crystal, space group, method, result
trigonal Hf3ZrC2S2, "P3m1, No. 156", MACE-MPA-0 (machine-learned potential), cell volume 120.5 Å³; number of formula units Z 1
tetragonal MgCdSnPbS4, "I-4, No. 82", DFT (PBEsol), cell volume 454.6 Å³; number of atoms in the cell 16
SnHPO3, Cc, r2SCAN+rVV10, cell volume (24 atoms) 335.0 Å³; volume per atom 13.96 Å³
tetragonal LaOCl, "P4/nmm, No. 129", DFT (r2SCAN), cell volume 117.8 Å³; number of atoms in the cell 6; volume per atom 19.64 Å³